First-principles data

According to r2SCAN with spin–orbit coupling, AlPt₉Mn₂ (P4/mmm) has a m_orb(Al) for M ∥ c of 0.001 μB and an Al orbital magnetic moment (spin quantization axis along a) of 0.003 μB.
At the r2SCAN with spin–orbit coupling level, Ga₂Ir₂CoCrTi₂ (P4̄m2) shows a m_orb(Ti) for M ∥ c of -0.008 μB.
According to r2SCAN with spin–orbit coupling, Au₃Pd₄Mn (I4/mmm) has a m_orb(Pd) for M ∥ c of 0.006 μB.
At the r2SCAN with spin–orbit coupling level, ZnCo₂CrC (P4/mmm) shows a m_orb(Co) for M ∥ c of 0.036 μB, a m_orb(C) for M ∥ c of -0.003 μB, a Co orbital magnetic moment (spin quantization axis along a) of 0.057 μB and a C orbital magnetic moment (spin quantization axis along a) of 0.001 μB.
At the r2SCAN with spin–orbit coupling level, TaV2Au2 (I4/mmm) shows a μ_orb of V (spins ∥ [110]) of -0.077 μB, a μ_orb of Au (spins ∥ [110]) of 0.005 μB, a m_orb(V) for M ∥ c of -0.076 μB and a m_orb(Au) for M ∥ c of 0.005 μB.
According to r2SCAN with spin–orbit coupling, MnCuBi₂O₆ (C2/m) has an orbital magnetic moment of copper with spins along the b axis of 0.023 μB, an orbital magnetic moment of manganese with spins along the b axis of -0.023 μB, an orbital magnetic moment of copper with spins along [0.38 0 1] of 0.029 μB and an orbital magnetic moment of manganese with spins along [0.38 0 1] of -0.030 μB.
At the r2SCAN with spin–orbit coupling level, FeSc₃Ca (Pm3̄m) shows a Fe orbital magnetic moment (spin quantization axis along a) of 0.023 μB.
According to r2SCAN with spin–orbit coupling, Al₃Fe₅ (Im3̄m) has an Al orbital magnetic moment (spin quantization axis along a) of 0.003 μB.
According to r2SCAN with spin–orbit coupling, Cu₃MnSe₄O₁₂ (P1̄) has an orbital magnetic moment of manganese with spins along [0.39 1 0.47] of -0.004 μB and an orbital magnetic moment of manganese with spins along [0.07 −0.73 1] of -0.003 μB.
At the r2SCAN with spin–orbit coupling level, Y2Co3Ga (P63/mmc) shows a m_orb(Y) for M ∥ c of -0.003 μB, a m_orb(Co) for M ∥ c of 0.078 μB and a Co orbital magnetic moment (spin quantization axis along a) of 0.080 μB.
According to r2SCAN with spin–orbit coupling, Cu₂Ni₁₅Y₂ (R3̄m) has a m_orb(Y) for M ∥ c of -0.004 μB and an Y orbital magnetic moment (spin quantization axis along a) of -0.002 μB.
At the r2SCAN with spin–orbit coupling level, Zn₄MnHf (F4̄3m) shows a μ_orb of Mn (spins ∥ [110]) of -0.014 μB.
According to r2SCAN with spin–orbit coupling, Ni2Pt9Au (P4/mmm) has a Ni orbital magnetic moment (spin quantization axis along a) of 0.010 μB.
At the r2SCAN with spin–orbit coupling level, Co₄Si (I4/m) shows a m_orb(Co) for M ∥ c of 0.059 μB and a Co orbital magnetic moment (spin quantization axis along a) of 0.057 μB.
According to r2SCAN with spin–orbit coupling, RuCo₃S₈ (R3̄) has a m_orb(Co) for M ∥ c of 0.028 μB, a m_orb(Ru) for M ∥ c of 0.001 μB and a Co orbital magnetic moment (spin quantization axis along a) of 0.030 μB.
According to r2SCAN with spin–orbit coupling, La2Co2Sn (C2/c) has an orbital magnetic moment of lanthanum with spins along the b axis of -0.001 μB and an orbital magnetic moment of cobalt with spins along the b axis of 0.085 μB.
According to r2SCAN with spin–orbit coupling, V6Mn5Ni (Immm) has a Ni orbital magnetic moment (spin quantization axis along a) of 0.010 μB and an orbital magnetic moment of nickel with spins along the b axis of 0.010 μB.
According to r2SCAN with spin–orbit coupling, BiTi₂Sc₂Sb (I4mm) has a μ_orb of Ti (spins ∥ [1 1̄ 0]) of -0.007 μB.
According to r2SCAN with spin–orbit coupling, Pt₂Ni₅Sb (Fmmm) has a Pt orbital magnetic moment (spin quantization axis along a) of 0.078 μB.
At the r2SCAN with spin–orbit coupling level, PdCoBaSb₂ (P4/nmm) shows a Co orbital magnetic moment (spin quantization axis along a) of 0.098 μB.
According to r2SCAN with spin–orbit coupling, CuLi₂O₂ (Immm) has a Cu orbital magnetic moment (spin quantization axis along a) of 0.021 μB and a m_orb(Cu) for M ∥ c of 0.021 μB.
At the r2SCAN with spin–orbit coupling level, MnMoV₂ (Fm3̄m) shows a V orbital magnetic moment (spin quantization axis along a) of -0.023 μB, a Mo orbital magnetic moment (spin quantization axis along a) of -0.006 μB and a Mn orbital magnetic moment (spin quantization axis along a) of 0.010 μB.
At the r2SCAN with spin–orbit coupling level, La2FeCo3Si4 (P-4m2) shows a μ_orb of Fe (spins ∥ [110]) of 0.064 μB.
At the r2SCAN with spin–orbit coupling level, Pt₂NiCr (P4/mmm) shows a m_orb(Cr) for M ∥ c of 0.046 μB, a m_orb(Pt) for M ∥ c of -0.013 μB, a Cr orbital magnetic moment (spin quantization axis along a) of 0.094 μB and a Pt orbital magnetic moment (spin quantization axis along a) of -0.020 μB.
At the r2SCAN with spin–orbit coupling level, Pd₂V (Immm) shows a m_orb(Pd) for M ∥ c of 0.005 μB.
At the r2SCAN with spin–orbit coupling level, C₁₄H₂₄FeKN₈ (I4/m) shows a m_orb(Fe) for M ∥ c of 0.034 μB and a μ_orb of Fe (spins ∥ [140]) of 0.036 μB.
At the r2SCAN with spin–orbit coupling level, CoYSi (P4/nmm) shows a m_orb(Co) for M ∥ c of 0.037 μB.
At the r2SCAN with spin–orbit coupling level, Ni₉Sc₂Ba (R3̄m) shows a m_orb(Ba) for M ∥ c of -0.003 μB, a m_orb(Sc) for M ∥ c of -0.002 μB, a Ba orbital magnetic moment (spin quantization axis along a) of 0.000 μB and a Sc orbital magnetic moment (spin quantization axis along a) of -0.002 μB.
At the r2SCAN with spin–orbit coupling level, RhNiCo₆ (P6̄m2) shows a m_orb(Ni) for M ∥ c of 0.043 μB and a Ni orbital magnetic moment (spin quantization axis along a) of 0.040 μB.
According to r2SCAN with spin–orbit coupling, Pd₃Ni (I4/mmm) has a m_orb(Ni) for M ∥ c of 0.088 μB and a Ni orbital magnetic moment (spin quantization axis along a) of 0.084 μB.
According to r2SCAN with spin–orbit coupling, Ru₂CoMn₃As₃ (Amm2) has a m_orb(Ru) for M ∥ c of -0.004 μB, an orbital magnetic moment of cobalt with spins along the b axis of 0.010 μB and an orbital magnetic moment of ruthenium with spins along the b axis of -0.006 μB.
At the r2SCAN with spin–orbit coupling level, LiBiCu2O4 (P4/nmm) shows a m_orb(Cu) for M ∥ c of 0.056 μB, a m_orb(O) for M ∥ c of -0.005 μB, a Cu orbital magnetic moment (spin quantization axis along a) of 0.034 μB and an O orbital magnetic moment (spin quantization axis along a) of -0.003 μB.